compound, symmetry, system, method, remark, result
beta-CdP₂, -, "point defect Ge_P, 8b (0.19, 0.71, 0.43)", HSE06, -, transition level above valence band (+1/0) 0.22 eV; transition level below conduction band (+1/0) 1.92 eV; transition level above valence band (0/-1) 0.76 eV; transition level below conduction band (0/-1) 1.38 eV
rhombohedral Cd₄TeSe₃, #160, "point defect V_Cd, at (0, 0, 0), Wyckoff 3a", r²SCAN+rVV10 with HSE06 band edges, further charges may be stable, transition level above valence band (-1/-2) 0.61 eV; transition level below conduction band (-1/-2) 0.30 eV
delafossite AgAlO2, R-3m, interstitial O, HSE06, further charges may be stable, transition level above valence band (0/-2) 2.42 eV; transition level below conduction band (0/-2) 0.38 eV
orthorhombic Sr₃In₂P₄, #58, point defect Inᵢ, HSE06, -, transition level above valence band (+3/+2) 0.61 eV; transition level below conduction band (+3/+2) 0.72 eV; transition level above valence band (+2/+1) 0.61 eV; transition level below conduction band (+2/+1) 0.72 eV; transition level above valence band (+1/0) 1.32 eV; transition level below conduction band (+1/0) 0.01 eV
moganite (SiO₂), #15, point defect Siᵢ, DD-RSH-CAM, -, transition level above valence band (-1/-2) 8.60 eV; transition level below conduction band (-1/-2) 2.28 eV
orthorhombic Sr₃AlP₃, #64, point defect V_Al, r²SCAN+rVV10 with HSE06 band edges, further charges may be stable, transition level above valence band (+3/+1) 0.62 eV; transition level below conduction band (+3/+1) 1.18 eV; transition level above valence band (+1/-2) 0.73 eV; transition level below conduction band (+1/-2) 1.06 eV; transition level above valence band (-2/-3) 0.92 eV; transition level below conduction band (-2/-3) 0.88 eV
orthorhombic Ra₂B₅O₉I, #34, "point defect Be_B, 4c (0.18, 0.3, 0.5)", HSE06, further charges may be stable, transition level above valence band (0/-1) 0.61 eV; transition level below conduction band (0/-1) 4.73 eV
α-CaAlF₅, #15, point defect Hᵢ, r²SCAN with HSE06 band edges, -, transition level above valence band (+1/-1) 6.43 eV; transition level below conduction band (+1/-1) 3.20 eV
amorphous Ta2O5, -, "Mg on Ta's site, mean over sites", r2SCAN, the same calculation in HSE06 failed its lab check; a learned potential made the glass, transition level above valence band (-1/-2) 1.55 eV; transition level above valence band (-2/-3) 0.87 eV; transition level above valence band (-1/-3) 1.21 eV
rhombohedral RbNa₂TmF₆, #146, point defect Hᵢ, HSE06, 4f levels left out, transition level above valence band (+1/-1) 6.07 eV; transition level below conduction band (+1/-1) 2.45 eV
SrCaSe2, P4/nmm, Tm on Ca's site, HSE06, further charges may be stable; 4f levels left out, transition level above valence band (+1/0) 2.95 eV; transition level below conduction band (+1/0) 0.04 eV
orthorhombic PbUO₂(SeO₃)₂, #26, "point defect N_O, 4c (0.35, 0.35, 0.61)", r²SCAN with HSE06 band edges, -, transition level above valence band (+3/+2) 0.60 eV; transition level below conduction band (+3/+2) 2.95 eV
NaCl-type BaS, -, point defect Sᵢ, r²SCAN+rVV10 with HSE06 band edges, further charges may be stable, transition level above valence band (+2/0) 0.51 eV; transition level below conduction band (+2/0) 2.61 eV; transition level above valence band (0/-2) 2.79 eV; transition level below conduction band (0/-2) 0.33 eV
monoclinic Ag₂Ga₂TeS₃, #5, point defect F_Te, r²SCAN with HSE06 band edges, -, transition level above valence band (+1/-1) 1.44 eV; transition level below conduction band (+1/-1) 0.48 eV
wolframite-type GaTaO₄, -, point defect W_Ta, HSE06, -, transition level above valence band (-2/-3) 5.01 eV; transition level below conduction band (-2/-3) 0.17 eV
orthorhombic Bi₂Se₃, -, point defect Hᵢ, HSE06, -, transition level above valence band (+1/-1) 1.29 eV; transition level below conduction band (+1/-1) 0.24 eV